Formula; Space group; Theory; Result
Ir₂AuZn₃; Cmmm; SOGGA; unit cell volume (12 atoms) 165.2 Å³
Au; I4/mmm; PBEsol; "unit cell volume 34.76 Å³; number of atoms in the cell 2"